First-principles data

Within isotropic Eliashberg theory in r²SCAN, cubic Ni3 Sn7 [Im-3m] is found to have an isotropic Eliashberg Tc (r2SCAN) of 3.8 K.